We ran r2SCAN meta-GGA on Bi3O5 (P-1, #2) and found that its stiffness coefficient c11 is 120 GPa, its stiffness coefficient c12 is 43.0 GPa, its stiffness coefficient c13 is 39.8 GPa, its stiffness coefficient c22 is 108 GPa, its stiffness coefficient c23 is 77.8 GPa and its stiffness coefficient c33 is 104 GPa. We ran r2SCAN meta-GGA on La6MgCu2 (Immm, #71) and found that its average Bader volume per La atom is 32.7 Å^3, its average Bader volume per Mg atom is 32.5 Å^3 and its average Bader volume per Cu atom is 26.5 Å^3. We ran r2SCAN meta-GGA on CuZr4Se8 (F-43m, #216) and found that its elastic shear modulus is 25.7 GPa, its Young's modulus E is 66.9 GPa, its lateral contraction ratio ν is 0.30, its crystallographic density Dx is 5.47 g cm⁻³, its hydrostatic bulk modulus is 56.7 GPa and its universal anisotropy index (5G_V/GR + KV/KR − 6) is 0.24. When Na13Sn4TcO18 (C2) is calculated with HSE06 hybrid DFT, the calculated direct gap Eg^dir is 1.32 eV and the calculated band gap with SOC is 1.28 eV. When AuGaI3Br (P1, #1) is calculated with r2SCAN+rVV10, the minimum interlayer atom–atom distance is 3.42 Å. When LaZnGeBr (R-3m) is calculated with HSE06 hybrid DFT, the calculated band gap is 0.8 eV. When HfNbMnCo (F-43m) is calculated with r2SCAN meta-GGA, the size of the spin moment per cobalt atom with spin-orbit interaction included is 1.43 μB and the total spin moment M_spin with spin–orbit coupling (SOC) is 1.17 μB per formula unit. When SrAg2MnV2O8 (C2/c, #15) is calculated with HSE06 hybrid DFT, the size of the largest magnetic moment inside any manganese atomic sphere is 4.18 μB. We ran r2SCAN meta-GGA on Ca2PdZn4Si3 (P-4m2, #115) and found that its Drude plasma frequency is 4.25 eV, its rms Fermi velocity ⟨v_F²⟩^(1/2) is 6.44 ×10⁵ m/s, its bulk resistivity × electron mean free path is 19.3 ×10⁻¹⁶ Ω m², its ħω_p,min is 2.92 eV, its maximum plasma frequency is 4.77 eV and its resistivity–mean free path product along the best axis is 15.3 ×10⁻¹⁶ Ω m². We ran r2SCAN+rVV10 on SiH (P-3m1, #164) and found that its B0 is 25 GPa. We ran r2SCAN meta-GGA on Li4Al3Ge3O12I sodalite (absolute temperature 300 K) and found that its upper cut-off frequency enclosing 50% of the integrated spectral thermal conductivity κ(ω) for 100 nm grains is 79 1/cm and its upper cut-off frequency enclosing 90% of the integrated spectral thermal conductivity κ(ω) for 100 nm grains is 167 1/cm. When PbGa2Al2O7 (C2/c) is calculated with r2SCAN meta-GGA (remark: with spin-orbit coupling), the energy above the convex hull of competing phases is 37 meV/atom. We ran r2SCAN with spin–orbit coupling on Hf2ON2 (P1, #1) and found that its SOC-induced valence-band spin splitting is 0.00 meV, its k-linear spin-splitting coefficient of the valence band is 0.11 eV Å, its conduction-band spin splitting Δc is 0.00 meV and its linear spin-splitting coefficient of the conduction band is 0.05 eV Å. We ran BEEF-vdW on a neutral Ge vacancy in Ti3Pt3GeSi2 (Imm2) (36-atom cell) (remark: doubtful: the moment doesn't fit the electron count, so bands are partly filled on this k-mesh) and found that its total spin moment ms of the cell is 0.889 μB and its largest atomic spin magnetic moment is 0.161 μB. We ran r2SCAN meta-GGA on Sr2PtZn3Ga4 (P-4m2, #115) and found that its partial DOS of Sr 4d states at EF per eV and Sr atom is 0.51, its partial DOS of Pt 5d states at EF per eV and Pt atom is 0.37, its partial DOS of Zn 3d states at EF per eV and Zn atom is 0.014, its partial DOS of Ga 4s states at EF per eV and Ga atom is 0.061 and its partial DOS of Ga 4p states at EF per eV and Ga atom is 0.49. We ran HSE06 with spin–orbit coupling on holes in CdZnO2 (Pmn21) and found that its thermoelectric power (TEP) at 900 K with doping of 1e+18 per cubic centimetre is 805 uV/K, its thermoelectric power (TEP) at 900 K with doping of 1e+19 per cubic centimetre is 608 uV/K, its thermoelectric power (TEP) at 900 K with doping of 1e+20 per cubic centimetre is 410 uV/K and its thermoelectric power (TEP) at 900 K with doping of 1e+21 per cubic centimetre is 218 uV/K. When Sc3AlO6 (R-3, #148) (temperature: 300, mass of: Al, mass: 200.0) is calculated with Boltzmann equation in r2SCAN, with Al's mass set to 200, the Γ_4ph/Γ_total of heat-carrying phonons at 300 K (r2SCAN, BTE, mass of one element changed) is 2.3 %, the phonon MFP at 50% κL accumulation at 300 K from the r2SCAN BTE with the atomic mass of one element modified is 105.1 nm, the a-axis lattice thermal conductivity κ_lat at 300 K with mass substitution on one element (r2SCAN, phonon BTE) is 11.26 W/m·K, the b-axis lattice thermal conductivity at 300 K (BTE, r2SCAN) with the atomic mass of one element changed is 11.26 W/m·K and the κL along c at 300 K (r2SCAN BTE, mass of one atomic species changed) is 10.55 W/m·K. We ran HSE06 hybrid DFT on an oxygen vacancy adjacent to strontium substituting for lanthanum (VO–SrLa) in hexagonal lanthanum oxide (P-3m1, #164) and found that its defect magnetic moment μ in the q = +1 state is 0 μB, its defect magnetic moment μ in the q = 0 state is 1 μB, its defect magnetic moment μ in the q = -1 state is 0 μB and its defect magnetic moment μ in the q = -3 state is 2 μB. We ran r2SCAN+rVV10 on Na2Sr3PaSe6 (C2/m, #12) and found that its ΔEf is -2.0 eV/atom. We ran r2SCAN meta-GGA on Ba2SrSeO6 (Fm-3m, #225) (absolute temperature 600 K) and found that its 3rd-order/2nd-order force ratio in percent for thermal displacements with classical statistics is 17, its four-phonon scattering as a percentage of all scattering of heat-carrying phonons is 31 and its off-diagonal contribution to lattice thermal conductivity in percent is 20. We ran DFT (PBEsol) on nickel substituting for lithium (NiLi) in a sheet of LiH2N (8.33% Ni-doped) (remark: doubtful) and found that its electron affinity χ is 2.7 eV. We ran SCAN on ordered Ge0.5Si0.5O2 (Cmmm, #65) and found that its calculated band gap is 3.8 eV. We ran HSE06 hybrid DFT on N on O's site in Ba(OH)I (Pnma) and found that its ε(1+/2+) − Ev is 0.58 eV, its Ec − ε(1+/2+) is 4.69 eV, its ε(0/1+) − Ev is 1.84 eV, its Ec − ε(0/1+) is 3.44 eV, its ε(1−/0) − Ev is 2.74 eV and its Ec − ε(1−/0) is 2.54 eV. When La2NiGaO6 (C2/m) is calculated with r2SCAN+U, the conduction-band density-of-states effective mass is 2.5 m_e, the CB effective density of states at 300 K is 9.7e+19 cm⁻³, the separation between the lowest conduction band and the next one of the same spin is 4.08 eV, the energy separation to the opposite-spin conduction band minimum is 1.54 eV, the hole effective mass is 1.0 m_e and the valence-band density-of-states effective mass is 0.82 m_e.